[r2SCAN+rVV10] MgCl2 on ZrNBr: binding energy per unit area = 10.8 meV/Å², interfacial distance = 3.46 Å, interlayer dipole step = -0.0270 eV
[r2SCAN+rVV10] YOI/ZrSe2 van der Waals heterostructure: binding energy per unit area = 11.9 meV/Å², interfacial distance = 3.65 Å, interlayer dipole step = -0.106 eV